Computed values

* ZnAlNOF6 (Pnma), element: N: the Bethe-Salpeter equation for an X-ray absorption spectrum (on r2SCAN's bands) cross-section at the first peak of the N K edge by the Bethe-Salpeter equation 14.13 Mb